Zr3MoN6 in Cmc2_1 by PET-OMat-S (machine-learned potential) -> cell volume V (40 atoms) 502.1 Å³
Ti6AlSiC4 in P-6m2 by r²SCAN -> cell volume V 148.0 Å³, number of atoms in the cell 12